Simulation summary

formula & symmetry & system & theory & remark & total energy with respect to the ferromagnetically initialized calculation [meV per Cr atom] \\
\hline
CrPd$_{2}$O$_{6}$ & C2/m, No. 12 & no spin & LDA+U & doubtful: it includes the strain energy of another functional's geometry & 1410 \\